Simulation summary

## Ti4AlSb, (110) film, about 10 Å thick (on the ordered crystal's own axes)
HISS results
workfunction: 2.8 eV

## Al2IrSc8 [Immm]
DFT-r2SCAN results
total spin mag. moment incl. SO coupling: 3.50 μB per formula unit

## P3SZr2 [P4mm]
DFT-r2SCAN results
ωp: 4.93 eV
root-mean-square Fermi velocity: 9.29 ×10⁵ m/s
electrical resistivity times electron MFP: 20.3 ×10⁻¹⁶ Ω m²
smallest intraband plasma frequency: 1.12 eV
maximum plasma frequency: 5.99 eV
ρ × λ (best axis): 13.9 ×10⁻¹⁶ Ω m²

## ZrMoN2 [P63/mmc]
DFT-r2SCAN results
crystal density: 8.13 g/cm^3
atomization energy per atom: 6.24 eV per atom
DOS(EF): 0.232 per eV per atom

## Al4As4InSb [R3m]
rev-vdW-DF2 results
direction-averaged hole mass mh (harmonic mean): 0.210 m₀

## Li2N4NpPu [I-4m2]
DFT-HSE06 results
computed band gap: 1.2 eV

## IrPd4Pt15 [P4/mmm], 193Ir Mössbauer spectrum
DFT-r2SCAN results
isomer shift at Ir nuclei with respect to a metallic Ir absorber: -0.69 mm/s

## Al3BC3 [P6_3/mmc]
DFT-r2SCAN results
Fröhlich α (electrons): 1.04
electron polaron binding energy: 77 meV
polaron-renormalized electron effective mass: 0.82 m₀
Fröhlich electron-phonon coupling parameter for holes: 1.37
hole polaron binding energy: 103 meV
polaron-renormalized hole effective mass: 2.0 m₀

## Al5Ru6Zr [Immm]
DFT-r2SCAN results
Zr 4d PDOS per atom integrated over occupied states: 2.9
band center ε_4d − EF of occupied Zr states: -2.76 eV
Ru 4d PDOS per atom integrated over occupied states: 7.5
band center ε_4d − EF of occupied Ru states: -2.08 eV
Al 3p PDOS per atom integrated over occupied states: 2.0
band center ε_3p − EF of occupied Al states: -3.41 eV

## S2Ti [P6_3mc]
DFT-HSE06 results
computed electronic band gap Eg with SOC included: 0.68 eV
measured: S2Ti (C6, P-3m1): optical gap 0.7 eV (298 K, Ti1+xS2, x near 0)

## Ir3PtZr4 [Pm]
DFT-r2SCAN results
computed electronic band gap Eg with SOC included: 0.00 eV

## Mo3Nb4Ti [Pmmm]
DFT-r2SCAN results
E_form: -0.1 eV per atom